Simulation summary

Calculations on electrons in the conduction band of Bi3InO6 in R-3 with HSE06 + SOC yield a thermoelectric power at 900 K and a carrier density of 1e+18 cm⁻³ of -757 uV/K, a thermoelectric power at 900 K and a carrier density of 1e+19 cm⁻³ of -559 uV/K, a thermoelectric power at 900 K and a carrier density of 1e+20 cm⁻³ of -361 uV/K and a thermoelectric power at 900 K and a carrier density of 1e+21 cm⁻³ of -172 uV/K.
Calculations on Sc2HfTe4 in Cmmm with HSE06 yield a lowest zone-center optical phonon frequency (negative if imaginary) of 27.25 cm^-1.
With LDA, we obtain for Mg2Sc2MoWO8 in C2/m (remark: not the ground state) a max. atomic spin moment m_s of 0.000 Bohr magnetons.
Calculations on Rb2Th(SH)2S2 in C2/m with r2SCAN+rVV10 yield an average Bader charge of Rb of 0.82 e, an average Bader charge of Th of 2.39 e, an average Bader charge of H of -0.04 e and an average Bader charge of S of -0.99 e.
Calculations on holes in Ag2CdSiSeS3 in Cm with r2SCAN + SOC (remark: The undoped crystal's own electrons and holes change the coefficient by 10 μV/K or more up to 10¹⁸ per cm³ at 900 K, and the second set's often at heavier doping and lower temperature too. Those values hang on the gap, and on giving electrons and holes the same relaxation time. r2SCAN usually makes a gap too narrow. HSE06 gives these bands a gap of 1.85 eV) yield a thermoelectric power at 600 K and a carrier density of 1e+18 cm⁻³ of 671 uV/K, a thermoelectric power at 600 K and a carrier density of 1e+19 cm⁻³ of 472 uV/K, a thermoelectric power at 600 K and a carrier density of 1e+20 cm⁻³ of 276 uV/K and a thermoelectric power at 600 K and a carrier density of 1e+21 cm⁻³ of 108 uV/K.
With r²SCAN, we obtain for NaIn3S5 in Pbam an ε_∞ of 6.62, a frequency of the lowest-lying optical mode of 31 cm^-1, a top of the phonon spectrum at Γ with the LO–TO correction applied of 328 cm^-1, a largest principal refractive index of 2.61 and an average Born effective charge of In of 3.52 e.
With r²SCAN, we obtain for PbGe5O12 in P-31m a crystallographic density D_x of 7.08 g/cm3, an energy relative to the most stable decomposition products of 64 meV per atom and an atomization energy per atom of 4.75 eV atom⁻¹.
Calculations on Mg4PtZn3 in P4/mmm with r²SCAN yield an imaginary part of the interband dielectric function at 0.5 eV of 95, an imaginary part of the interband dielectric function at 0.75 eV of 110, an imaginary part of the interband dielectric function at 1 eV of 76, an imaginary part of the interband dielectric function at 1.25 eV of 32, an imaginary part of the interband dielectric function at 1.5 eV of 23 and an imaginary part of the interband dielectric function at 2 eV of 13.